GdZnIn (P63/mmc) was studied in r2SCAN meta-GGA, where its density equals 8.15 g/cm³, its energy above competing phases equals 30 meV/atom, its cohesive energy equals 3.16 eV/atom and its states at Fermi level equals 0.43 per eV per atom. Within LDA+SOC, hexagonal Zn₃V (P6₃/mmc) is found to have a density of states within about 0.2 eV of the Fermi level of 0.677 states/eV per atom, a largest spin moment on one atom of 0.619 μB and a largest orbital moment on one atom, in size of 0.007 μB. Within r2SCAN meta-GGA, Sc3Rh5Pd2P2 (I4/mmm) is found to have a plasma frequency of 3.55 eV, a rms Fermi velocity of 3.72 ×10⁵ m/s, a resistivity times mean free path of 16.2 ×10⁻¹⁶ Ω m², a lowest plasma frequency of 3.01 eV, a highest plasma frequency of 3.79 eV and a resistivity times mean free path along best axis of 13.7 ×10⁻¹⁶ Ω m². Within HSE06 hybrid DFT, orthorhombic ZrAgF₅ (Immm) is found to have a computed least direct gap of 5.32 eV and a computed band gap with spin-orbit coupling of 4.90 eV. BaSiAs2 (I-42d) was studied in r2SCAN+rVV10, where its bulk modulus equals 51 GPa. Within HSE06 hybrid DFT, ScYN2 (P4/nmm) is found to have a computed band gap of 1.03 eV. Within r2SCAN meta-GGA, a wurtzite-derived MgGeN₂(100) slab is found to have a surface ionization energy of 4.97 eV. Within r2SCAN+rVV10 with HSE06 band edges, H vacancy in rock-salt RbH (Fm-3m) is found to have an emission width at 300 K (hole capture at charge 0) of 0.54 eV. Within r2SCAN+U+rVV10, KMnBr4 (P-1) is found to have a quadrupole coupling size (Mn) of 6.10 MHz and a highest NQR line (Mn) of 1.80 MHz. Within r2SCAN, from the Fermi surface, orthorhombic Tl₄SrLi (Cmcm) is found to have a mean plasma frequency of 4.52 eV. Within HSE06 hybrid DFT, rhombohedral CaNa₄P₂ (R3̄m) is found to have a computed band gap of 1.59 eV. Within r2SCAN meta-GGA, tetragonal AgMgSc₂ (P4/mmm) is found to have a states at the Fermi level per eV per atom of its element (Sc 3d) of 0.56 and a states at the Fermi level per eV per atom of its element (Ag 4d) of 0.049.